DFT results

1. LiFe2O2N (space group Cmc2_1, orthorhombic): GGA-PBE average volume per atom 11.4 A^3/atom
2. 4Ha-NbSe2, 2D sheet, 1-layer: r²SCAN DOS within ~0.2 eV of EF 0.865 states/eV per atom